Calculated properties

orthorhombic BaIrH5 in Pna21, orthorhombic
functional: r²SCAN
effective hole mass along the crystallographic c axis: 2.0 mₑ
effective hole mass parallel to a: 25 mₑ
effective hole mass parallel to b: 39 mₑ

monoclinic AcAg2O4 in C2/c, monoclinic
functional: r²SCAN
effective hole mass parallel to b: 11 mₑ
effective hole mass along a direction tilted 15° from the normal to the b–c plane: 13 mₑ
hole effective mass at 15 degrees from the crystallographic c direction: 28 mₑ